[HSE06 + SOC] InAlN (25% In)/InGaN (6.25% In) heterojunction, strained to GaN (0001): calculated Eg(In0.25Al0.75N) = 3.569 eV, calculated Eg(In0.0625Ga0.9375N) = 2.962 eV